Computed values

## rhombohedral InN₂Sc (R3̄m)
SevenNet-0 (machine-learned potential) results
conventional cell volume (hexagonal axes, 12 atoms): 145.8 Å³
volume per atom: 12.15 Å³

## orthorhombic Co₃F₄O (Cmcm)
r2SCAN+U results
conventional cell volume: 402.2 Å³
number of atoms in the cell: 32